When LaCoO3 (phase not stated) is measured, the saturation moment per atom is 0.14 μB (film, 10 K, epitaxially strained on LSAT(111)). Within DFT (PBE), LaCoO₃ (Imma) is found to have a magnetic moment of 0.22 μB/atom.
Th₂PaPt₄ (P1) was studied in r2SCAN meta-GGA, where its volume equals 22.1 Å³/atom.
Co₄F₁₅ (P1) was studied in r2SCAN+U, where its volume equals 14.4 Å³/atom.
Hf₂CS MAX phase(0001) (alternate slab termination) was studied in r2SCAN meta-GGA, where its surface energy equals 2.16 J/m2.
Within r2SCAN meta-GGA, Li₄Ti₅V₆S₂₄ (R-3) is found to have a volume of 18.7 Å³/atom.
Ti₂N₂O (Cmc2₁) was studied in DFT (PBE), where its static dielectric constant equals 12.0.
Li₂CuAl (F-43m) was studied in DFT (PBE), where its magnetic moment equals 0.00 μB/atom.
Within r2SCAN meta-GGA, KNaMoO₄ (P1) is found to have a volume of 16.3 Å³/atom.
Within SevenNet-0 (machine-learned potential), antifluorite Na₂Se (Fm-3m) ((001) biaxial strain, ε = +2%) is found to have an energy relative to the unstrained cell of 3.035 meV/atom and a mean in-plane stress, positive in tension of 0.881 GPa.
SrAuBi (P6₃/mmc) ((10-10) biaxial strain, ε = +1%) was studied in HSE06 hybrid DFT, where its calculated band gap equals 0.00 eV.
Within r2SCAN meta-GGA, Rh2Tl3 (I4/mcm) is found to have a shear modulus of 26 GPa and a Young's modulus of 72 GPa.
Within DFT-LDA, NaLi₅P₂ (P3m1) ((0001) biaxial strain, ε = -2%) is found to have a calculated band gap of 0.74 eV.